Computed values

At the r²SCAN level, Fe (space group Fd-3m) shows an energy above the hull (EAH) of 128 meV/atom, an energy of cohesion of 4.54 eV per atom, a density of states at the Fermi energy of 0.21 per eV per atom, a Sommerfeld parameter γ from the bare DOS at E_F of 0.49 mJ/(mol K²) and a mass density of 7.53 g/cc. As measured, Fe (Im-3m) has a Sommerfeld coefficient of 4.77 mJ/(mol K²). As measured, Fe (bcc, Im-3m) has a cohesive energy of 99.5 kcal/mol (heat of sublimation). As measured, Fe (α (bcc), Im-3m) has a density of 7.86 g/cm³.
At the r2SCAN+rVV10 level, the cesium manganese uranium sulfide CsMnUS₃ (space group Cmcm) shows an energy above the hull (EAH) of 3 meV/atom, an energy of cohesion of 4.84 eV per atom, a density of states at the Fermi energy of 0.21 per eV per atom, a Sommerfeld parameter γ from the bare DOS at E_F of 2.94 mJ/(mol K²), a mass density of 5.28 g/cc and an E_form (SOC) of -1.585 eV per atom.
At the r²SCAN level, intermetallic Sc₂ZrZn₂ (space group Cmcm) shows an energy above the hull (EAH) of 53 meV/atom, an energy of cohesion of 3.61 eV per atom, a density of states at the Fermi energy of 0.87 per eV per atom, a Sommerfeld parameter γ from the bare DOS at E_F of 10.25 mJ/(mol K²) and a mass density of 5.31 g/cc.
According to r²SCAN, intermetallic Sc₄TiZn₅ (space group P4/mmm) has an energy above the hull (EAH) of 13 meV/atom, an energy of cohesion of 3.18 eV per atom, a density of states at the Fermi energy of 0.67 per eV per atom, a Sommerfeld parameter γ from the bare DOS at E_F of 15.7 mJ/(mol K²) and a mass density of 5.16 g/cc.
According to r²SCAN, intermetallic LaNiPt (space group P6̄m2) has an energy above the hull (EAH) of 68 meV/atom, an energy of cohesion of 5.55 eV per atom, a density of states at the Fermi energy of 0.47 per eV per atom, a Sommerfeld parameter γ from the bare DOS at E_F of 3.30 mJ/(mol K²), a mass density of 10.28 g/cc and an E_form (SOC) of -0.776 eV per atom.
At the r²SCAN level, NiCr11S16 (space group P-1) shows an energy above the hull (EAH) of 12 meV/atom, an energy of cohesion of 4.21 eV per atom, a density of states at the Fermi energy of 0.21 per eV per atom, a Sommerfeld parameter γ from the bare DOS at E_F of 14.0 mJ/(mol K²) and a mass density of 4.04 g/cc.
According to r²SCAN, intermetallic PaSc₂Os₃ (space group P3̄m1) has an energy above the hull (EAH) of 1 meV/atom, an energy of cohesion of 6.96 eV per atom, a density of states at the Fermi energy of 0.29 per eV per atom, a Sommerfeld parameter γ from the bare DOS at E_F of 4.08 mJ/(mol K²), a mass density of 13.78 g/cc and an E_form (SOC) of -0.504 eV per atom.
At the r2SCAN+U level, the scandium tungsten oxide ScW₄O₁₂ (space group C2/m) shows an energy above the hull (EAH) of 81 meV/atom, a density of states at the Fermi energy of 0.10 per eV per atom, a Sommerfeld parameter γ from the bare DOS at E_F of 3.9 mJ/(mol K²), a mass density of 7.64 g/cc and a density of states at the Fermi energy including spin-orbit interaction of 0.11 per eV per atom.
According to r²SCAN, the titanium palladium oxide Ti₃PdO (space group I4/mcm) has an energy above the hull (EAH) of 20 meV/atom, an energy of cohesion of 5.61 eV per atom, a density of states at the Fermi energy of 0.67 per eV per atom, a Sommerfeld parameter γ from the bare DOS at E_F of 7.85 mJ/(mol K²) and a mass density of 6.47 g/cc.
According to r²SCAN, the thorium uranium sulfide ThU₃S₄ (space group Cmmm) has an energy above the hull (EAH) of 0.0 meV/atom, an energy of cohesion of 6.10 eV per atom, a density of states at the Fermi energy of 0.55 per eV per atom, a Sommerfeld parameter γ from the bare DOS at E_F of 10.40 mJ/(mol K²), a mass density of 9.96 g/cc and an E_form (SOC) of -1.808 eV per atom.
At the r²SCAN level, intermetallic PdAu₈Al₆ (space group R3̄) shows an energy above the hull (EAH) of 49 meV/atom, an energy of cohesion of 3.92 eV per atom, a density of states at the Fermi energy of 0.30 per eV per atom, a Sommerfeld parameter γ from the bare DOS at E_F of 10.6 mJ/(mol K²), a mass density of 11.89 g/cc and an E_form (SOC) of -0.404 eV per atom.
According to r²SCAN, SnPdNiLaSb (space group P4/nmm) has an energy above the hull (EAH) of 21 meV/atom, an energy of cohesion of 4.53 eV per atom, a density of states at the Fermi energy of 0.42 per eV per atom, a Sommerfeld parameter γ from the bare DOS at E_F of 4.95 mJ/(mol K²), a mass density of 8.43 g/cc and an E_form (SOC) of -0.829 eV per atom.
According to r2SCAN+rVV10, GaGeSb (space group R-3m) has an energy above the hull (EAH) of 94 meV/atom, an energy of cohesion of 3.34 eV per atom, a density of states at the Fermi energy of 0.06 per eV per atom, a Sommerfeld parameter γ from the bare DOS at E_F of 0.42 mJ/(mol K²), a mass density of 5.50 g/cc and an E_form (SOC) of -0.044 eV per atom.
According to r²SCAN, Hf2Ir5GaB2 (space group P4/mbm) has an energy above the hull (EAH) of 32 meV/atom, an energy of cohesion of 7.19 eV per atom, a density of states at the Fermi energy of 0.29 per eV per atom, a Sommerfeld parameter γ from the bare DOS at E_F of 6.9 mJ/(mol K²), a mass density of 17.17 g/cc and an E_form (SOC) of -0.814 eV per atom.
According to r²SCAN, BaNp2F11 (space group Ibam) has an energy above the hull (EAH) of 3 meV/atom, an energy of cohesion of 5.34 eV per atom, a density of states at the Fermi energy of 0.74 per eV per atom, a Sommerfeld parameter γ from the bare DOS at E_F of 24.6 mJ/(mol K²), a mass density of 4.95 g/cc and an E_form (SOC) of -3.905 eV per atom.
According to r²SCAN, Ru₂LaCP (space group Cmcm) has an energy above the hull (EAH) of 16 meV/atom, an energy of cohesion of 6.22 eV per atom, a density of states at the Fermi energy of 0.33 per eV per atom, a Sommerfeld parameter γ from the bare DOS at E_F of 3.85 mJ/(mol K²) and a mass density of 8.16 g/cc.